formula & symmetry & method & STH binding energy [eV] & depth of the in-gap state of the self-trapped hole [eV] \\
\hline
TlIn2F7 & C2/m & r²SCAN+rVV10 & 1.18 & 2.60 \\